Calculated properties

K3As (P6_3/mmc), conduction electrons by r2SCAN with spin–orbit coupling (remark: The undoped crystal's own electrons and holes change the coefficient by 10 μV/K or more up to 10¹⁸ per cm³ at 600 K and up to 10¹⁹ at 900 K, and the second set's often at heavier doping and lower temperature too. Those values hang on the gap, and on giving electrons and holes the same relaxation time. r2SCAN usually makes a gap too narrow. HSE06 gives these bands a gap of 0.71 eV) -> maximum power factor per unit relaxation time (PF/τ) at 300 K 1.6 ×10¹⁰ W/(m K² s), maximum power factor per unit relaxation time (PF/τ) at 600 K 4.4 ×10¹⁰ W/(m K² s), maximum power factor per unit relaxation time (PF/τ) at 900 K 8.1 ×10¹⁰ W/(m K² s)
spinel MgSc2Se4 (Fd-3m), positive charge carriers (holes) by HSE06 with spin–orbit coupling -> maximum power factor per unit relaxation time (PF/τ) at 300 K 6.5 ×10¹⁰ W/(m K² s), maximum power factor per unit relaxation time (PF/τ) at 600 K 17 ×10¹⁰ W/(m K² s), maximum power factor per unit relaxation time (PF/τ) at 900 K 29 ×10¹⁰ W/(m K² s)
Sr3Ga3N5 (P-1), conduction electrons by r2SCAN with spin–orbit coupling -> maximum power factor per unit relaxation time (PF/τ) at 300 K 1.9 ×10¹⁰ W/(m K² s), maximum power factor per unit relaxation time (PF/τ) at 600 K 5.3 ×10¹⁰ W/(m K² s), maximum power factor per unit relaxation time (PF/τ) at 900 K 9.5 ×10¹⁰ W/(m K² s)
CaAg2GeSe4 (I222), conduction electrons by HSE06 with spin–orbit coupling -> maximum S²σ/τ at 300 K for abs(S) ≥ 100 μV/K 3.7 ×10¹⁰ W/(m K² s), maximum S²σ/τ at 600 K for abs(S) ≥ 100 μV/K 12 ×10¹⁰ W/(m K² s), maximum S²σ/τ at 900 K for abs(S) ≥ 100 μV/K 33 ×10¹⁰ W/(m K² s)
Ba2Ta2O7 (Imma), positive charge carriers (holes) by r2SCAN with spin–orbit coupling -> maximum power factor per unit relaxation time (PF/τ) at 300 K 13 ×10¹⁰ W/(m K² s), maximum power factor per unit relaxation time (PF/τ) at 600 K 18 ×10¹⁰ W/(m K² s), maximum power factor per unit relaxation time (PF/τ) at 900 K 22 ×10¹⁰ W/(m K² s)
kyawthuite (BiSbO4), conduction electrons by HSE06 with spin–orbit coupling -> maximum power factor per unit relaxation time (PF/τ) at 300 K 6.8 ×10¹⁰ W/(m K² s), maximum power factor per unit relaxation time (PF/τ) at 600 K 16 ×10¹⁰ W/(m K² s), maximum power factor per unit relaxation time (PF/τ) at 900 K 24 ×10¹⁰ W/(m K² s)
15R-ZnS, positive charge carriers (holes) by r2SCAN with spin–orbit coupling -> maximum power factor per unit relaxation time (PF/τ) at 600 K 26 ×10¹⁰ W/(m K² s), maximum power factor per unit relaxation time (PF/τ) at 900 K 47 ×10¹⁰ W/(m K² s)
ordered Bi2Se0.5S2.5 (C2/m), positive charge carriers (holes) by r2SCAN with spin–orbit coupling (remark: The undoped crystal's own electrons and holes change the coefficient by 10 μV/K or more up to 10¹⁸ per cm³ at 300 K, up to 10²⁰ at 600 K and up to 10²⁰ at 900 K, and the second set's often at heavier doping and lower temperature too. Those values, of which some even have their sign reversed, hang on the gap, and on giving electrons and holes the same relaxation time. r2SCAN usually makes a gap too narrow. HSE06 gives these bands a gap of 0.44 eV) -> maximum power factor per unit relaxation time (PF/τ) at 300 K 18 ×10¹⁰ W/(m K² s), maximum power factor per unit relaxation time (PF/τ) at 600 K 40 ×10¹⁰ W/(m K² s), maximum power factor per unit relaxation time (PF/τ) at 900 K 47 ×10¹⁰ W/(m K² s)
Li2CaTa2O7 (Cmcm), conduction electrons by HSE06 with spin–orbit coupling -> maximum power factor per unit relaxation time (PF/τ) at 300 K 9.2 ×10¹⁰ W/(m K² s), maximum power factor per unit relaxation time (PF/τ) at 600 K 23 ×10¹⁰ W/(m K² s), maximum power factor per unit relaxation time (PF/τ) at 900 K 36 ×10¹⁰ W/(m K² s)
Ag6Mo2O7ClF3 (P3m1), holes by r2SCAN with spin–orbit coupling -> maximum power factor per unit relaxation time (PF/τ) at 300 K 12 ×10¹⁰ W/(m K² s), maximum power factor per unit relaxation time (PF/τ) at 600 K 18 ×10¹⁰ W/(m K² s), maximum power factor per unit relaxation time (PF/τ) at 900 K 21 ×10¹⁰ W/(m K² s)
TlBa2SbO6 (Fm-3m), positive charge carriers (holes) by r2SCAN with spin–orbit coupling (remark: The undoped crystal's own electrons and holes change the coefficient by 10 μV/K or more up to 10¹⁹ per cm³ at 300 K, up to 10²⁰ at 600 K and up to 10²¹ at 900 K, and the second set's often at heavier doping and lower temperature too. Those values, of which some even have their sign reversed, hang on the gap, and on giving electrons and holes the same relaxation time. r2SCAN usually makes a gap too narrow. HSE06 gives these bands a gap of 1.10 eV) -> maximum power factor per unit relaxation time (PF/τ) at 300 K 34 ×10¹⁰ W/(m K² s), maximum power factor per unit relaxation time (PF/τ) at 600 K 60 ×10¹⁰ W/(m K² s), maximum power factor per unit relaxation time (PF/τ) at 900 K 64 ×10¹⁰ W/(m K² s)
ordered In0.5Ga0.5F2 (C2/c), conduction electrons by HSE06 with spin–orbit coupling -> maximum S²σ/τ at 300 K for abs(S) ≥ 100 μV/K 3.0 ×10¹⁰ W/(m K² s), maximum S²σ/τ at 600 K for abs(S) ≥ 100 μV/K 31 ×10¹⁰ W/(m K² s)
AlSiS (R-3m), holes by HSE06 with spin–orbit coupling -> maximum power factor per unit relaxation time (PF/τ) at 300 K 10 ×10¹⁰ W/(m K² s), maximum power factor per unit relaxation time (PF/τ) at 600 K 21 ×10¹⁰ W/(m K² s), maximum power factor per unit relaxation time (PF/τ) at 900 K 31 ×10¹⁰ W/(m K² s)
Zn4P6ON12 (I-43m), positive charge carriers (holes) by r2SCAN with spin–orbit coupling -> maximum power factor per unit relaxation time (PF/τ) at 300 K 24 ×10¹⁰ W/(m K² s), maximum power factor per unit relaxation time (PF/τ) at 600 K 34 ×10¹⁰ W/(m K² s), maximum power factor per unit relaxation time (PF/τ) at 900 K 38 ×10¹⁰ W/(m K² s)
BaWO4 (P21/c), electrons by HSE06 with spin–orbit coupling (remark: The electrons are so heavy that they may hop rather than move in bands, which the calculation assumes) -> maximum power factor per unit relaxation time (PF/τ) at 300 K 4.5 ×10¹⁰ W/(m K² s), maximum power factor per unit relaxation time (PF/τ) at 600 K 4.0 ×10¹⁰ W/(m K² s), maximum power factor per unit relaxation time (PF/τ) at 900 K 3.6 ×10¹⁰ W/(m K² s)
LuGaO3 (P63/mmc), electrons by r2SCAN with spin–orbit coupling -> maximum power factor per unit relaxation time (PF/τ) at 300 K 2.3 ×10¹⁰ W/(m K² s), maximum power factor per unit relaxation time (PF/τ) at 600 K 6.6 ×10¹⁰ W/(m K² s), maximum power factor per unit relaxation time (PF/τ) at 900 K 13 ×10¹⁰ W/(m K² s)
β′-Mg9Si5, positive charge carriers (holes) by HSE06 with spin–orbit coupling -> maximum power factor per unit relaxation time (PF/τ) at 300 K 16 ×10¹⁰ W/(m K² s), maximum power factor per unit relaxation time (PF/τ) at 600 K 45 ×10¹⁰ W/(m K² s)
Sr3Mo2N6 (Imm2), positive charge carriers (holes) by HSE06 with spin–orbit coupling -> maximum power factor per unit relaxation time (PF/τ) at 300 K 12 ×10¹⁰ W/(m K² s), maximum power factor per unit relaxation time (PF/τ) at 600 K 22 ×10¹⁰ W/(m K² s), maximum power factor per unit relaxation time (PF/τ) at 900 K 32 ×10¹⁰ W/(m K² s)